Computed values

Task: estimate the r²SCAN+rVV10 result for a (1 1 0) slab of CuMg2InTe4 (copper magnesium indium telluride) [I-42m, no. 121].
Answer: surface energy γ 0.46 J/m2

Q: What does r2SCAN meta-GGA give for a (1 1 0) slab of pyrite-type GeN2 [Pa-3, no. 205] (6.6 Å film)?
A: The surface energy γ is 2.68 J/m2.

Q: What does r2SCAN meta-GGA give for a (1 3 0) slab of α-niobium dioxide?
A: The surface energy γ is 1.25 J/m2.

Task: estimate the r²SCAN+rVV10 result for a (3 0 1) slab of Sb2Te3 (antimony(III) telluride) [Pnma, no. 62].
Answer: surface energy γ 0.25 J/m2

Q: What does r2SCAN meta-GGA give for the (001) surface of ScC [Pnma] (ending in Sc over 2 C, Sc and Sc)?
A: The surface energy γ is 2.00 J/m2.

Task: estimate the r²SCAN+U result for a (30-31) slab of 2H-barium nickelate [P63/mmc, no. 194] (no spin) (remark: may be polar).
Answer: surface energy γ 1.09 J/m2

Task: estimate the DFT-LDA result for a (0001) slab of Au6GeBi2 [P-3m1, no. 164] (17.4 Å film) (remark: doubtful: it includes the strain energy of another functional's geometry).
Answer: surface energy γ 0.90 J/m2

Task: estimate the r2SCAN meta-GGA result for a (01-12) slab of Zr2NbC3 (zirconium niobium carbide) [P-3m1, no. 164].
Answer: surface energy γ 1.57 J/m2

Q: What does r2SCAN meta-GGA give for a (1 1 4) slab of MoPd7 intermetallic [I4/mmm, no. 139]?
A: The surface energy γ is 1.65 J/m2.

Task: estimate the r²SCAN+rVV10 result for a (2 2 1) slab of MgRh3Be intermetallic [Pm-3m, no. 221].
Answer: surface energy γ 1.25 J/m2

Q: What does r2SCAN meta-GGA give for a (1 0 0) slab of Sr3Ir4Pb13 intermetallic [Pm-3n, no. 223]?
A: The surface energy γ is 0.62 J/m2.

Task: estimate the r²SCAN+rVV10 result for a (0001) slab of Pt3Ag2Au4 intermetallic [P-3m1, no. 164].
Answer: surface energy γ 1.14 J/m2